Simulation summary

Hf4 N1 [No. 65] by PBEsol -> unit cell volume 181.1 Å³, number of atoms in the cell 10
Be1 Br5 Ca1 K1 [No. 15] by r²SCAN+rVV10 -> unit cell volume (32 atoms) 993.6 Å³
Bi4 Th1 Y3 [No. 65] by r²SCAN+rVV10 -> unit cell volume (16 atoms) 509.8 Å³
Mg1 N2 Sn1 [No. 187] by MACE-MPA-0 (machine-learned potential) -> unit cell volume 52.62 Å³, number of formula units Z 1
1T-SnSe₂ by r²SCAN+rVV10 -> unit cell volume 79.22 Å³, number of atoms in the cell 3
Ag2 Cu1 Mg5 [No. 55] by r2SCAN -> unit cell volume 292.5 Å³, number of atoms in the cell 16
Br2 I1 Li1 [No. 12] by PET-OMat-S (machine-learned potential) -> unit cell volume (Z = 2) 260.3 Å³
Ba1 Ca3 Fe2 O12 Sr2 [No. 81] by r2SCAN -> unit cell volume 270.3 Å³, number of formula units Z 1, volume per atom 13.51 Å³
Zr3S2Se4 [P-3m1] by HSE06+D3(BJ) -> unit cell volume (9 atoms) 206.6 Å³
α-SnSe [No. 62] by HSEsol -> unit cell volume (Z = 4) 209.7 Å³
Ni2 O5 P1 [No. 141] by r2SCAN -> unit cell volume (32 atoms) 329.3 Å³
WMoS2Te2 [P-6m2] by optB88-vdW -> unit cell volume 134.4 Å³, number of atoms in the cell 6
Ba1 Ga1 Pd1 [No. 198] by r2SCAN -> unit cell volume 327.4 Å³, number of formula units Z 4, volume per atom 27.28 Å³
C₅H₁₀CdN₄O₄S₂ [No. 19] by CHGNet 0.3.0+D3(BJ) (machine-learned potential) -> unit cell volume 1130 Å³, number of atoms in the cell 104
Cs1 Ge10 La4 Ni9 Zn1 [No. 9] by r2SCAN -> unit cell volume (Z = 4) 1872 Å³
I5 La1 O16 V1 [No. 14] by vdW-DF2 -> unit cell volume 1536 Å³, number of formula units Z 4, volume per atom 16.70 Å³